PBEsol predicts that In7AsSb6 [R3m] (remark: metallic, and in good metals electrons carry most of the heat; the lattice part leaves out scattering by electrons, so may be too high) has a lowest optical phonon at the zone centre (negative if imaginary) of 19.97 cm⁻¹, a mean lattice thermal conductivity at 300 K of 8.290 W/(m K), a lattice thermal conductivity across the c axis at 300 K of 8.575 W/(m K), a lattice thermal conductivity along the c axis at 300 K of 7.721 W/(m K) and a mean lattice thermal conductivity at 300 K with a single isotope of each element of 8.323 W/(m K).
PET-OMat-S (machine-learned potential) predicts that CoMn7B4 [Amm2] has a lowest optical phonon at the zone centre (negative if imaginary) of 170.9 cm⁻¹.
PBEsol predicts that RbIn2TlSe4 [P-6m2] has a lowest optical phonon at the zone centre (negative if imaginary) of 33.99 cm⁻¹.
HSE06 predicts that HgZn2CdSSe3 [Cm] (+1.5% biaxial strain in the (001) plane) has a lowest optical phonon at the zone centre (negative if imaginary) of 32.32 cm⁻¹.
MACE-MPA-0 (machine-learned potential) gives ZnY3C [Pm-3m] a lowest optical phonon at the zone centre (negative if imaginary) of 64.43 cm⁻¹.
HSE12 gives YZnGa [P6_3mc] (external pressure of 8 GPa) a lowest optical phonon at the zone centre (negative if imaginary) of 132.2 cm⁻¹.
HISS gives Ni2Ir [P-6m2] (remark: doubtful: the cell isn't fully relaxed) a lowest optical phonon at the zone centre (negative if imaginary) of -278.5 cm⁻¹.
PBEsol gives Au2AsPO8 [C2] ([010] axis strained uniaxially by +2.4%) a lowest optical phonon at the zone centre (negative if imaginary) of 87.76 cm⁻¹, a mean electronic relative permittivity of 4.130 and a long-wavelength refractive index (mean over directions) of 2.032.
PBEsol gives CsYSeTe [R3m] a lowest optical phonon at the zone centre (negative if imaginary) of 55.25 cm⁻¹, a mean electronic relative permittivity of 6.496, a long-wavelength refractive index (mean over directions) of 2.549 and a birefringence (extraordinary less ordinary index) of -0.307.
PBEsol gives Cd2Zn2S3Se [Cmm2] ([010] axis strained uniaxially by +1.2%) a lowest optical phonon at the zone centre (negative if imaginary) of 51.67 cm⁻¹.
SevenNet-0 (machine-learned potential) gives Ta3Al5 [Cmmm] a lowest optical phonon at the zone centre (negative if imaginary) of 69.88 cm⁻¹.
PBEsol gives SrAg6F8 [R-3] a lowest optical phonon at the zone centre (negative if imaginary) of 38.59 cm⁻¹.